Simulation summary

## indium sodium oxide (InNa3O2) [Pmmm]
SevenNet-0 (machine-learned potential) results
unit cell volume (6 atoms): 106.9 Å³

## Ta-Nb-Au compound TaNb2Au3 [P4/mmm]
PBEsol results
cell volume V: 101.8 Å³
number of formula units Z: 1
volume per atom: 16.96 Å³